First-principles data

r²SCAN predicts that IrCuF6 (P-1) has a bulk modulus K of 41 GPa.
r²SCAN predicts that Y3La2S4 (C2/m) has a bulk modulus K of 75 GPa.
r²SCAN predicts that TiPd3Cu (Cmcm) has a bulk modulus K of 181 GPa.
r2SCAN+U predicts that V2AlScO6 (P1) has a bulk modulus K of 219 GPa.
GGA-PBEsol gives Al6FeMn3 (Amm2) a bulk modulus K of 152 GPa.
r²SCAN gives Ir4Fe3Cr (I4/mmm) a bulk modulus K of 239 GPa.
GGA-PBEsol gives Mg2ZnCd3O6 (P1) a bulk modulus K of 114 GPa.
r2SCAN+rVV10 predicts that GeSb6Te10 (R-3m) has a bulk modulus K of 33 GPa.
PET-OMat-S (machine-learned potential) gives SrCs2ClI3 (Immm) (fixed Cs2CaClI3 cell) a bulk modulus K of 17 GPa.
r²SCAN predicts that Pd5Mg (Cmmm) has a bulk modulus K of 157 GPa.
r²SCAN gives FeSn2 (I4/mcm) a bulk modulus K of 82 GPa.
r²SCAN predicts that CaSiTeO6 (P312) has a bulk modulus K of 130 GPa.
r2SCAN+rVV10 predicts that protactinium(V) chloride (C2/c) has a bulk modulus K of 13 GPa.
HSE gives SnIrTiLi (F-43m) a bulk modulus K of 165 GPa.
r²SCAN gives Zr2CN (R-3m) a bulk modulus K of 247 GPa.
r²SCAN predicts that Ca4Ag3Si (R-3m) has a bulk modulus K of 43 GPa.